With r²SCAN, we obtain for the 119Sn Mössbauer effect in LiAu3Sn4 (P6_3mc, no. 186) a site-averaged isomer shift δ_IS (CaSnO3 or SnO2 reference) of 2.29 mm/s.